crystal; symmetry; system; theory; κC/(κP + κC) at room temperature (phonon BTE, ML potential) [%]; fraction of the scattering of heat-carrying phonons arising from four-phonon (4ph) processes at room temperature in a Boltzmann transport calculation with a machine learning interatomic potential (MLIP) [%]; mean free path above which phonons carry half of the heat at room temperature (Boltzmann transport, machine-learned potential) [nm]; a-axis lattice thermal conductivity at room temperature (BTE, machine-learned potential) [W/mK]; b-axis lattice thermal conductivity at room temperature (machine-learned interatomic potential, phonon BTE) [W/mK]; lattice thermal conductivity along the c axis at room temperature (BTE, MLIP) [W/mK]
monoclinic NbMo₅Ge₅As₇; Cm, #8; temperature: 300; Boltzmann equation in PET-MAD, on a structure that the potential relaxed and DFT didn't; 3.08; 3.6; 57.1; 9.38; 8.78; 10.00